First-principles data

[HSE06] Al5As4Sb (I-4m2): conventional cell volume = 482.7 Å³, number of atoms in the cell = 20, volume per atom = 24.13 Å³
[PBEsol] rhombohedral CoNi2Si4 (R-3m): conventional cell volume (hexagonal axes, 21 atoms) = 265.2 Å³
[HSE06] rhombohedral NaBiSTe (R3m): conventional cell volume (hexagonal axes) = 338.2 Å³, number of formula units Z = 3
[rVV10] hexagonal SnMoS2Te2 (P-6m2): conventional cell volume = 148.1 Å³, number of formula units Z = 1, volume per atom = 24.68 Å³
[PET-OMat-S (machine-learned potential)] orthorhombic RuCoCuAl3 (Amm2): conventional cell volume (12 atoms) = 153.9 Å³
[MACE-MPA-0+D3(BJ) (machine-learned potential)] tetragonal SrHfO3: conventional cell volume = 274.0 Å³, number of formula units Z = 4
[HSE06] tetragonal TiMoCo4Ag2 (P-4m2): conventional cell volume = 102.4 Å³, number of atoms in the cell = 8
[rev-vdW-DF2] hexagonal ScB2N3 (P6_3/mmc): conventional cell volume = 135.5 Å³, number of formula units Z = 2, volume per atom = 11.29 Å³
[HSE06] monoclinic Li4CaLa2Al2N6 (C2/m): conventional cell volume = 380.7 Å³, number of atoms in the cell = 30
[PBEsol] tetragonal Ta2NbW5 (I4/mmm): conventional cell volume = 260.4 Å³, number of formula units Z = 2
[PBE+D4] hexagonal ordered AlSe0.5S0.5 (P-6m2): conventional cell volume = 182.8 Å³, number of atoms in the cell = 8, volume per atom = 22.85 Å³
[HSE03] SrNi (P63/mmc): conventional cell volume = 100.7 Å³, number of atoms in the cell = 4, volume per atom = 25.18 Å³
[r²SCAN] orthorhombic FePt5 (Cmmm): conventional cell volume (12 atoms) = 178.8 Å³
[r²SCAN+rVV10] Ag2MnO2 (R-3m): conventional cell volume (hexagonal axes, Z = 3) = 194.7 Å³, volume per atom = 12.98 Å³
[r²SCAN+rVV10] tetragonal Nb9VO25 (P4/n): conventional cell volume = 945.7 Å³, number of formula units Z = 2
[PBE0] monoclinic InAl(PO4)2 (C2/m): conventional cell volume = 261.6 Å³, number of formula units Z = 2
[r²SCAN+U] triclinic Li3Ni5OF11 (P1): conventional cell volume = 206.0 Å³, number of formula units Z = 1, volume per atom = 10.30 Å³
[r²SCAN] Cs2AuIrCl6 (Fm-3m): conventional cell volume (Z = 4) = 1058 Å³
[HSE06] hexagonal TiRu2 (P-6m2): conventional cell volume = 84.83 Å³, number of formula units Z = 2
[PET-MAD-S 1.6 (machine-learned potential)] tetragonal In4BiP3 (I4mm): conventional cell volume = 408.4 Å³, number of formula units Z = 2, volume per atom = 25.53 Å³
[r²SCAN] hexagonal ScRh3Sn2 (P6mm): conventional cell volume = 114.8 Å³, number of atoms in the cell = 6
[PBEsol] rhombohedral SrNiAuZn (R3m): conventional cell volume (hexagonal axes) = 251.6 Å³, number of formula units Z = 3
[r²SCAN+D4] Cd2SSe (I-42d): conventional cell volume = 427.9 Å³, number of formula units Z = 4
[PET-MAD-S 1.6+D3(BJ) (machine-learned potential)] tetragonal BaSrHf2O6 (P4/mmm): conventional cell volume = 141.3 Å³, number of formula units Z = 1, volume per atom = 14.13 Å³